Calculated properties

formula; space group; functional; result
face-centered cubic Pd; -; AM05; volume of the unit cell (4 atoms) 57.64 Å³
FeVO2(OH)2; P21; r2SCAN+rVV10; "volume of the unit cell 144.6 Å³; number of formula units Z 2; volume per atom 9.040 Å³"
EuGe; P4/mmm, tetragonal; DFT (PBE); volume of the unit cell (2 atoms) 49.82 Å³
β-brass (ZnCu); Pm3̄m, cubic; PET-OMat-S (machine-learned potential); "volume of the unit cell (Z = 1) 25.92 Å³; volume per atom 12.96 Å³"
NiAs-type PtBi; -; DFT (PBEsol); "volume of the unit cell 90.45 Å³; number of formula units Z 2"
Cs₃BrI₂; C2/m, monoclinic; DFT (PBEsol); volume of the unit cell (Z = 4) 1043 Å³
CuMg(SeO₄)₂; P2₁/c, monoclinic; DFT (r2SCAN); "volume of the unit cell 302.2 Å³; number of atoms in the cell 24; volume per atom 12.59 Å³"
TiWC; I4₁md, tetragonal; DFT (r2SCAN); "volume of the unit cell 299.7 Å³; number of formula units Z 8; volume per atom 12.49 Å³"
Ta₂CoNi₃; R3̄m, rhombohedral; r2SCAN-L; "volume of the unit cell (hexagonal axes, Z = 3) 228.8 Å³; volume per atom 12.71 Å³"
CsPt₂Zn₂; I4/mmm, tetragonal; r2SCAN+rVV10; "volume of the unit cell 210.5 Å³; number of formula units Z 2; volume per atom 21.05 Å³"
IrRu; P3̄m1, trigonal; HSEsol; volume of the unit cell (8 atoms) 107.0 Å³
Pt₉Ag₁₇As; R3m, rhombohedral; DFT (PBEsol); "volume of the unit cell (hexagonal axes, Z = 3) 1296 Å³; volume per atom 16.00 Å³"